orthorhombic LaReC2 [Pnma, orthorhombic] was studied in DFT (r2SCAN), where its cell volume equals 240.0 Å³ and its number of formula units Z equals 4.
Within MS1, tetragonal PdSn2 [I4/mcm, tetragonal] is found to have a unit cell volume (Z = 4) of 247.0 Å³.
Within hybrid DFT (HSE06), Hf2PdSb3 [P-4m2] is found to have a volume of the unit cell of 132.0 Å³, a number of atoms in the cell of 6 and a volume per atom of 22.00 Å³.
Within PET-OMat-S (machine-learned potential), GeSb2Te4 [I-4m2] is found to have a volume of the conventional unit cell (14 atoms) of 454.3 Å³ and a volume per atom of 32.45 Å³.
tetragonal Ni6AlAs [P4/mmm, tetragonal] was studied in rev-vdW-DF2, where its cell volume equals 89.91 Å³ and its number of atoms in the cell equals 8.
orthorhombic KTiTaO5 [Pnma, orthorhombic] was studied in hybrid DFT (HSE06), where its unit cell volume equals 453.8 Å³ and its number of atoms in the cell equals 32.
Within MACE-MPA-0 (machine-learned potential), orthorhombic Ti5In [Amm2, orthorhombic] is found to have a unit cell volume of 215.8 Å³ and a number of formula units Z of 2.
Within DFT (r2SCAN), Sr4Ga6O12Se [I-43m] is found to have a volume of the conventional unit cell of 867.1 Å³ and a number of formula units Z of 2.
tetragonal HfAu [P4/nmm, tetragonal] was studied in DFT (r2SCAN), where its unit cell volume equals 77.12 Å³ and its number of atoms in the cell equals 4.
orthorhombic Ti2SnO5 [Pmmn, orthorhombic] was studied in hybrid DFT (HSE06), where its volume of the unit cell (16 atoms) equals 216.5 Å³ and its volume per atom equals 13.53 Å³.
Within revPBE, rhombohedral TaAl [R-3m, rhombohedral] is found to have a cell volume V (hexagonal axes) of 105.1 Å³ and a number of formula units Z of 3.
Within rSCAN, wurtzite boron monoarsenide [P6_3mc, hexagonal] is found to have a unit cell volume of 54.70 Å³ and a number of formula units Z of 2.
Within GFN1-xTB (tight binding), trigonal InAl2P3 [P3m1, trigonal] is found to have a conventional cell volume of 138.6 Å³ and a number of formula units Z of 1.
Within optB88-vdW, hexagonal LaAg5 [P6/mmm, hexagonal] is found to have a unit cell volume of 129.9 Å³ and a number of atoms in the cell of 6.
Within DFT-PBE, rhombohedral Ce2Ir6Ge [R-3m, rhombohedral] is found to have a conventional cell volume (hexagonal axes, 54 atoms) of 972.0 Å³.
rhombohedral LaAg4Al3 [R-3m, rhombohedral] was studied in DFT-PBEsol, where its unit cell volume (hexagonal axes, 24 atoms) equals 459.4 Å³.
rhombohedral K4CdP2 [R-3m, rhombohedral] was studied in DFT (r2SCAN), where its unit-cell volume (hexagonal axes) equals 757.9 Å³, its number of formula units Z equals 3 and its volume per atom equals 36.09 Å³.
Within PET-MAD-S 1.6 (machine-learned potential), orthorhombic BaSiN2 [Cmce, orthorhombic] is found to have a unit cell volume of 487.4 Å³ and a number of atoms in the cell of 32.
Within r²SCAN+rVV10, monoclinic NbS2Cl2 [C2/m, monoclinic] is found to have a cell volume (Z = 4) of 433.0 Å³.
Within MACE-MPA-0 (machine-learned potential), monoclinic TaNbO5 [P2/m, monoclinic] is found to have a conventional cell volume of 202.2 Å³ and a number of atoms in the cell of 14.
Within PET-OMAD-S (machine-learned potential), CoPtSi2 [P21] is found to have a cell volume of 99.14 Å³ and a number of atoms in the cell of 8.
Within DFT (r2SCAN), orthorhombic Hg5SeTe4 [Imm2, orthorhombic] is found to have a unit cell volume of 686.4 Å³ and a number of atoms in the cell of 20.
Within DFT-PBEsol, Zn4GaAl [P63/mmc] is found to have a cell volume (12 atoms) of 181.8 Å³.
Within DFT (r2SCAN), Hf3Pt [Pm-3n] is found to have a conventional cell volume (Z = 2) of 154.8 Å³.